Ba2 I2 O3 (space group P-3m1)
functional: r2SCAN+rVV10
density: 4.53 g/cm³
ΔE vs. competing phases: 96 meV per atom
cohesive energy: 4.31 eV/atom

Cr1 Gd3 S6 (space group C2/m)
functional: PBE
density: 5.54 g/cm³
ΔE vs. competing phases: 51 meV per atom
cohesive energy: 5.06 eV/atom

Ba1 Ga1 Mg1 (space group Pnma)
functional: PBE
density: 4.24 g/cm³
ΔE vs. competing phases: 2 meV per atom
cohesive energy: 2.29 eV/atom
electronic DOS g(EF): 1.11 per eV per atom

In1 Ir2 Th1 (space group P6_3/mmc)
functional: r²SCAN
density: 14.72 g/cm³
ΔE vs. competing phases: 70 meV per atom
cohesive energy: 6.30 eV/atom
electronic DOS g(EF): 0.50 per eV per atom

Cr1 O6 Pu2 V1 (space group P2_1/c)
functional: PBE+U
density: 9.64 g/cm³
electronic DOS g(EF): 1.05 per eV per atom

Ca1 Rh1 Si2 (space group Cmcm)
functional: r²SCAN
density: 4.56 g/cm³
ΔE vs. competing phases: 38 meV per atom
cohesive energy: 4.99 eV/atom
electronic DOS g(EF): 0.39 per eV per atom

Cl8 Mg3 Na2 (space group R-3m), no spin
functional: r2SCAN+rVV10
density: 2.24 g/cm³
cohesive energy: 3.60 eV/atom

C1 Cr3 P1 (space group Cmcm)
functional: r²SCAN
density: 5.79 g/cm³
ΔE vs. competing phases: 10 meV per atom
cohesive energy: 4.53 eV/atom
electronic DOS g(EF): 0.24 per eV per atom

B1 Be1 Re2 (space group P3m1)
functional: r²SCAN
density: 14.72 g/cm³
cohesive energy: 6.28 eV/atom
electronic DOS g(EF): 0.52 per eV per atom

HfClF3 (space group Fmmm)
functional: r2SCAN+rVV10
density: 5.01 g/cm³
ΔE vs. competing phases: 100 meV per atom
cohesive energy: 5.66 eV/atom

Bi1 Nb1 O6 Sr2 (space group R3)
functional: r²SCAN
density: 6.08 g/cm³
cohesive energy: 5.62 eV/atom

Lu1 O3 Y1 (space group R-3)
functional: r2SCAN+U
density: 7.36 g/cm³
ΔE vs. competing phases: 48 meV per atom

Br6 Ca1 Cs2 Ge1 (space group R-3)
functional: r2SCAN+rVV10
density: 4.07 g/cm³
ΔE vs. competing phases: 27 meV per atom
cohesive energy: 3.39 eV/atom

B1 Hf1 Ru3 (space group Pm-3m)
functional: r²SCAN
density: 11.95 g/cm³
cohesive energy: 6.81 eV/atom
electronic DOS g(EF): 0.40 per eV per atom

Cl6 Cs2 Cu1 In1 (space group R3m)
functional: rev-vdW-DF2
density: 3.80 g/cm³

Ni1 Os1 Re2 (space group Ama2)
functional: r²SCAN
density: 19.23 g/cm³
cohesive energy: 7.03 eV/atom
electronic DOS g(EF): 0.50 per eV per atom